Calculated properties

Sc2GeTe4 (space group C2/m, monoclinic), temperature: 300 | r²SCAN | lattice thermal conductivity in its best direction at 300 K by the Boltzmann equation in r2SCAN 1.29 W/(m K) | mean lattice thermal conductivity with one isotope of each element at 300 K by the Boltzmann equation in r2SCAN 0.96 W/(m K) | share of the heat-carrying phonons' scattering that is by four-phonon collisions at 300 K by the Boltzmann equation in r2SCAN 19.6 % | free path beyond which half of the heat is carried at 300 K by the Boltzmann equation in r2SCAN 10.5 nm | lattice thermal conductivity along a at 300 K by the Boltzmann equation in r2SCAN 0.67 W/(m K) | lattice thermal conductivity along b at 300 K by the Boltzmann equation in r2SCAN 1.29 W/(m K)
Zr6Pd2O (space group P21/c, monoclinic) | r²SCAN | mean Bader charge (Zr) 0.97 e | mean Bader charge (Pd) -2.15 e | mean Bader charge (O) -1.49 e
TlTiSbO6 (space group P312, trigonal) | r²SCAN | volume 12.3 Å³/atom
MnRuSi2 (space group P4/mmm, tetragonal) | r²SCAN | site moments (Mn) 0.60 μB
TaMoN2 (space group P-6m2, hexagonal) | r²SCAN | shear modulus 198 GPa | Young's modulus 501 GPa
SrBi2O6 (space group P-31m, trigonal), temperature: 300, grain: 50 | Boltzmann equation in PET-MAD, on a structure that the potential relaxed and DFT didn't | mean lattice thermal conductivity at 300 K by the Boltzmann equation in a learned potential 6.03 W/(m K) | lattice thermal conductivity in its best direction at 300 K by the Boltzmann equation in a learned potential 7.22 W/(m K) | lattice thermal conductivity in its worst direction at 300 K by the Boltzmann equation in a learned potential 3.65 W/(m K) | ratio of the best direction's lattice thermal conductivity to the worst's at 300 K by the Boltzmann equation in a learned potential 1.98 | mean lattice thermal conductivity with one isotope of each element at 300 K by the Boltzmann equation in a learned potential 6.04 W/(m K) | mean width of the phonons, as a share of their frequency, at 300 K by the Boltzmann equation in a learned potential 1.25 %
(101) MnFe5 surface (space group P4/mmm, tetragonal) | r²SCAN | surface energy 2.30 J/m2
RuOF2 (space group P21, monoclinic) | r²SCAN | electron density of states mass 2.2 m_e | effective density of conduction states at 300 K 8.3e+19 per cm³ | distance to the next conduction band of its spin 0.24 eV | hole mass 4.5 m_e | hole density of states mass 8.7 m_e | effective density of valence states at 300 K 6.4e+20 per cm³
Fe9Al2Zn (space group P-3m1, trigonal) | PBEsol+SOC (remark: doubtful: it includes the strain energy of another functional's geometry) | energy of mixing from Fe3Zn and Fe3Al in the Pm-3m structure -0.297 meV/atom
BaHfS3 (space group Pnma) | r2SCAN with spin–orbit coupling | undoped Seebeck coefficient with scattering by density of states (900 K) -811 μV/K
La3Ge3Si2 (space group Cmcm, orthorhombic) | r²SCAN | unscreened plasma energy of free electrons 2.94 eV | least unscreened plasma energy over polarisations 2.03 eV | lowest plasmon 13.74 eV | plasmonic quality −ε1/ε2 at 633 nm 0.21 | sunlight absorbed by an opaque piece 42 % | daylight through a 10 nm film 29 %
Mg6AlO8 (space group Fm-3m, cubic) | r²SCAN | unscreened plasma energy of free electrons 1.45 eV | lowest plasmon 1.62 eV | width of clear window above plasmon 7.23 eV | sunlight absorbed by an opaque piece 74 % | daylight through a 10 nm film 96 % | mean interband ε2 from 800 to 2500 nm 4.7